Simulation summary

As₂Ca₂Mg₂O in No. 139, negative charge carriers (e⁻)
functional: r2SCAN with spin–orbit coupling
S (900 K, doping 1e+18 cm⁻³): -507 μV/K
S (900 K, doping 1e+19 cm⁻³): -312 μV/K
S (900 K, doping 1e+20 cm⁻³): -137 μV/K